Computed values

Calculations on MnFeSi2 (P21) with r²SCAN yield a spontaneous magnetization of 0.81 T and an electron spin polarisation at εF of -68 %.
With r²SCAN, we obtain for Ti4Ni2Zn5 (P2/m) a spontaneous magnetization of 0.011 T and an electron spin polarisation at εF of -10 %.
Calculations on NiRh3Pt4 (C2/m) with r²SCAN yield a spontaneous magnetization of 0.29 T and an electron spin polarisation at εF of -7 %.
With r²SCAN+rVV10, we obtain for Cs3Bi2PuTe6 (C2/m) a spontaneous magnetization of 0.12 T.
With r²SCAN+U+rVV10, we obtain for K2TlTiBr6 (P-1) a spontaneous magnetization of 0.034 T.
Calculations on GdFe6Sn6 (Cmcm) with r²SCAN yield a spontaneous magnetization of 0.38 T and an electron spin polarisation at εF of -20 %.
With r²SCAN, we obtain for Gd(SH)3 (P63/m) a spontaneous magnetization of 0.72 T.
Calculations on Tl3Fe2Cl8 (P-1) with r²SCAN+U+rVV10 yield a spontaneous magnetization of 0.28 T and an electron spin polarisation at εF of -100 %.